DFT results

According to r2SCAN, against HSE06's band edges, Sr$_\text{La}$ in LaP$_7$ (P2$_1$/c) has a position of the defect's donor level below E$_{CBM}$ of 1.21 eV, an acceptor energy level E$_A$ measured from the top of the valence band of 0.23 eV and a distance of the deepest charge transition level from the closer band edge of 0.23 eV.

At the r2SCAN, against HSE06's band edges level, Si$_\text{P}$ in BaP$_{10}$ (Cmc2$_1$) shows a position of the defect's donor level below E$_{CBM}$ of 1.20 eV, a distance of the deepest charge transition level from the closer band edge of 0.97 eV and a dopant acceptor level above the VBM of 0.97 eV.